- Mo3N2Cl11 (Pca21): r²SCAN+U+rVV10 energy of formation -0.71 eV per atom